Simulation summary

- bismuth arsenide Bi$_{7}$As (No. 160): r2SCAN+D3(BJ) unit-cell volume (hexagonal axes) 820.7 Å³, number of formula units Z 3
- Ba$_{2}$H$_{3}$Br (No. 164): BLYP unit-cell volume (Z = 1) 140.4 Å³